{"formula": "CdSiAsP", "sg": "I212121", "xc": "r2SCAN meta-GGA", "% change in a per 1% change in cell volume": 0.32, "axial strain εb (%) at a volume strain of 1%": 0.30, "linear strain along c (%) per 1% increase in volume": 0.38}
{"formula": "Cu2CdSiSe2S2", "sg": "C2", "xc": "r2SCAN meta-GGA", "% change in a per 1% change in cell volume": 0.39, "axial strain εb (%) at a volume strain of 1%": 0.28, "linear strain along c (%) per 1% increase in volume": 0.29}
{"formula": "CaPd2P2", "sg": "I4/mmm", "xc": "r2SCAN meta-GGA", "% change in a per 1% change in cell volume": 0.39, "linear strain along c (%) per 1% increase in volume": 0.22}
{"formula": "Pt3CrO8", "sg": "P63mc", "xc": "r2SCAN meta-GGA", "% change in a per 1% change in cell volume": 0.18, "linear strain along c (%) per 1% increase in volume": 0.64}
{"formula": "alpha-AlF3", "sg": "R-3c", "xc": "r2SCAN meta-GGA", "% change in a per 1% change in cell volume": 0.49, "linear strain along c (%) per 1% increase in volume": 0.02}
{"formula": "SrSc2F8", "sg": "C2/m", "xc": "r2SCAN meta-GGA", "% change in a per 1% change in cell volume": 0.30, "axial strain εb (%) at a volume strain of 1%": 0.32, "linear strain along c (%) per 1% increase in volume": 0.35}
{"formula": "BaNb2V2O11", "sg": "R-3m", "xc": "r2SCAN meta-GGA", "% change in a per 1% change in cell volume": 0.23, "linear strain along c (%) per 1% increase in volume": 0.55}
{"formula": "AgIn3As2S2", "sg": "P-4m2", "xc": "r2SCAN+rVV10", "% change in a per 1% change in cell volume": 0.29, "linear strain along c (%) per 1% increase in volume": 0.41}